First-principles data

compound	symmetry	functional	result
Mg2AlTaO6	R3	r²SCAN	unit cell volume (hexagonal axes) 301.0 Å³; number of formula units Z 3
dihafnium sulfide	P63/mmc	r²SCAN+D4	unit cell volume (6 atoms) 114.1 Å³
TaIrZn	Cmcm	r²SCAN	unit cell volume (Z = 4) 188.0 Å³
TeSeO4	Pbam	HSE06+D3	unit cell volume (Z = 4) 353.0 Å³; volume per atom 14.71 Å³